{"formula": "Co5RhSe12", "sg": "C2/m", "xc": "HSE06", "calculated band gap [eV]": 0.00}
{"formula": "MoIr7", "sg": "P-6m2", "xc": "r2SCAN", "mean atomic volume [Å³ per atom]": 14.3}
{"formula": "orthorhombic PtO2(010)/cubic ZrO2(111) heterointerface", "xc": "r2SCAN+rVV10 with HSE06 band edges", "valence band discontinuity ΔEv (positive if higher in the film) [eV]": 0.976, "conduction band discontinuity ΔEc (positive if higher in the film) [eV]": -1.91}
{"formula": "ZrTi2NiPd3As4", "sg": "Pm", "xc": "r2SCAN", "Ni NQCC (absolute value) [MHz]": 3.21, "highest-frequency Ni NQR line [MHz]": 1.77}
{"formula": "Au2GeS3", "sg": "Cmc21", "xc": "r2SCAN and r2SCAN+rVV10", "remark": "signs depend on the cell's orientation", "optical-phonon contribution to the Pockels tensor element r23 [pm/V]": 0.04, "optical-phonon contribution to the Pockels tensor element r13 [pm/V]": 0.00, "optical-phonon contribution to the Pockels tensor element r42 [pm/V]": -0.05, "optical-phonon contribution to the Pockels tensor element r51 [pm/V]": 0.18, "optical-phonon contribution to the Pockels tensor element r33 [pm/V]": 0.16}
{"formula": "monazite-type calcium sulfate", "sg": "P21/c", "case": "at 600 K", "xc": "r2SCAN", "upper cut-off frequency enclosing 50% of the integrated spectral thermal conductivity κ(ω) [cm^-1]": 71, "upper cut-off frequency enclosing 90% of the integrated spectral thermal conductivity κ(ω) [cm^-1]": 297}
{"formula": "V3C2", "sg": "R-3c", "xc": "r2SCAN", "V 3d partial density of states at the Fermi level per eV per V atom": 1.06, "C 2p partial density of states at the Fermi level per eV per C atom": 0.12}
{"formula": "Ta3V2Ru", "sg": "P4/mmm", "xc": "r2SCAN", "Fermi-level DOS including spin-orbit effects [per eV per atom]": 0.89, "spin-orbit-corrected cohesive energy E_coh [eV per atom]": 6.56}